Calculated properties

Compound & Space group & Method & Result \\
\hline
HfTiNi$_2$Cu$_2$In$_2$ & I$\bar{4}$ & r2SCAN & unit-cell volume 499.9 Å³; number of formula units Z 4 \\
TbNiNpO$_6$ & P$\bar{3}$1c & r2SCAN+U & volume of the conventional unit cell (18 atoms) 237.6 Å³ \\
Ta2MoCN2 & #38 & r2SCAN & volume of the unit cell (12 atoms) 127.8 Å³ \\
CuGaSSe & I212121 & PBEsol+U & volume of the unit cell (Z = 4) 317.4 Å³ \\
SrHgO$_2$ & R$\bar{3}$m & MACE-MPA-0+D3(BJ) (machine-learned potential) & volume of the conventional unit cell (hexagonal axes) 247.6 Å³; number of formula units Z 3 \\
BaCuF$_4$ & Cmc2$_1$ & PBEsol & cell volume (24 atoms) 343.3 Å³ \\
SrPd$_2$P$_2$ & P4/nmm & r2SCAN & cell volume 181.5 Å³; number of atoms in the cell 10 \\
Li$_4$GeRuO$_6$ & C2 & r2SCAN & unit cell volume 211.4 Å³; number of atoms in the cell 24; volume per atom 8.810 Å³ \\